DFT results

Formula	Space group	Case	Theory	Remark	Result
tetragonal Nb₁₀ReNi	I4/mmm, #139	-	HSE06 hybrid DFT	-	lowest optical phonon at the zone centre (negative if imaginary) 67.80 cm⁻¹
monoclinic CsCuHgCl₄	P2₁/m, #11	-	r2SCAN+rVV10	-	volume 26 Å³ per atom
M-LiTa₃O₈	-	Ta monovacancy, 8f lattice site located at 0.24, 0.09, 0.75	HSE06 hybrid DFT	-	zero phonon line (electron capture at charge -1) 2.66 eV; relaxation energy (electron capture at charge -1) 1.99 eV; mean phonon energy (electron capture at charge -1) 85 meV; classical barrier to nonradiative capture (electron capture at charge -1) 0.06 eV
Cd2BeO3	Cmc21	Li on Cd's site	r2SCAN with HSE06 band edges	-	unpaired electrons (charge +1) 0.00; unpaired electrons (charge 0) 1; unpaired electrons (charge -1) 0.00
trigonal RaNiIO₆	P312, #149	-	r2SCAN meta-GGA	-	shear modulus 40.2 GPa; Young's modulus 106 GPa; Poisson ratio 0.31; density 6.17 g/cm³; hydrostatic bulk modulus 92.5 GPa; universal anisotropy index 1.0
tetragonal Cd₂SnGeAs₄	I4̄, #82	-	r2SCAN+rVV10	-	percent change of axes for 1 percent of volume (a) 0.32; percent change of axes for 1 percent of volume (c) 0.35
BaSr6Ag2	C2/m	-	r2SCAN meta-GGA	-	field gradient Vzz (Ba) 2.46 ×10²¹ V/m²; field gradient's asymmetry (Ba) 0.23; quadrupole coupling size (Ba) 14.0 MHz; highest NQR line (Ba) 7.08 MHz; field gradient Vzz (Ag) -1.19 ×10²¹ V/m²; field gradient's asymmetry (Ag) 0.21
rhombohedral CO₂	R3̄m, #166	-	a fit to the RPA's screening (on r2SCAN's bands)	-	inverse range of the screening 1.42 Å⁻¹
rhombohedral In₆WO₁₂	R3̄, #148	interstitial H, at the allowed chemical potentials that minimize its formation energy	r2SCAN with HSE06 band edges	further charges may be stable	formation energy with Fermi level at valence band top (charge +1) -2.25 eV; formation energy with Fermi level at valence band top (charge 0) 1.28 eV; formation energy with Fermi level at valence band top (charge -1) 5.54 eV
tetragonal AlB₄N₅	I4̄, #82	-	PET-MAD-S 1.6 (machine-learned potential)	-	shear modulus (Hill average) 273.1 GPa; Young's modulus (Hill average) 654.3 GPa; elastic constant C11 681.4 GPa; elastic constant C12 174.1 GPa; elastic constant C13 222.0 GPa; elastic constant C33 648.8 GPa
hexagonal MoTe₂	P6̄m2, #187	freestanding sheet, 3-layer	rVV10	-	cleavage energy 0.5 J/m²
monoclinic FeCoGeSi	P2₁, #4	-	r2SCAN meta-GGA	-	field gradient Vzz (Fe) -2.09 ×10²¹ V/m²; field gradient's asymmetry (Fe) 0.83; field gradient Vzz (Co) 3.67 ×10²¹ V/m²; field gradient's asymmetry (Co) 0.17; quadrupole coupling size (Co) 37.3 MHz; highest NQR line (Co) 7.96 MHz
tetragonal TiNi₃Al₂	P4/mmm, #123	-	r2SCAN meta-GGA	-	states at the Fermi level 0.62 per eV per atom
La3Ag4Si2	C2/m	-	r2SCAN meta-GGA	-	elastic constant (C46) -5.2 GPa
monoclinic Zr₂Ta₃Si₄	P2₁/c, #14	-	r2SCAN meta-GGA	-	states at the Fermi level 0.30 per eV per atom
monoclinic Li₂CeFeH₈	P2/m, #10	-	r2SCAN meta-GGA	-	colour CIELAB (L*) 50; colour CIELAB (a*) 3; colour CIELAB (b*) -5; colour CIELAB (C*) 5
hexagonal ThIrGa	P6̄2m, #189	-	r2SCAN meta-GGA	-	vibrational free energy (50 K) 20 meV/atom; vibrational free energy (100 K) 13 meV/atom; vibrational free energy (200 K) -13 meV/atom; vibrational free energy (298 K) -52 meV/atom; vibrational free energy (600 K) -215 meV/atom; vibrational free energy (1000 K) -491 meV/atom
trigonal TlMn₂Br₆	P3̄1m, #162	-	r2SCAN+U+rVV10	-	sizes of spin moments (with spin-orbit coupling, Mn) 4.48 μB
Cs2Li2SnCl6	C2/m	-	r2SCAN+rVV10	-	formation energy -1.9 eV per atom
osbornite (TiN)	-	(100)-oriented surface, TiN termination above TiN	r2SCAN meta-GGA	-	outer atoms move out from slab middle (Ti) -0.12 Å; outer atoms move out from slab middle (N) 0.05 Å
Ta2O5	Pmma	-	r2SCAN + spin-orbit coupling	-	valence spin splitting 0.00 meV; valence spin splitting coefficient α 0.00 eV Å; conduction spin splitting 0.00 meV; conduction spin splitting coefficient α 0.00 eV Å
Ra2AcBiO6	R-3	-	r2SCAN meta-GGA	-	hole mass (in the ab plane) 1.4 m_e; hole mass (along c) 1.4 m_e
orthorhombic Y₂ZrO₅	Pnma, #62	-	r2SCAN meta-GGA	-	rms displacement at 298 K (O, a) 0.071 Å; rms displacement at 298 K (O, b) 0.069 Å; rms displacement at 298 K (O, c) 0.071 Å
orthorhombic KNOF₂	Pnma, #62	neutral N monovacancy, N-rich growth conditions	r2SCAN meta-GGA	-	unrelaxed formation energy 4.21 eV; change of net moment 1 μB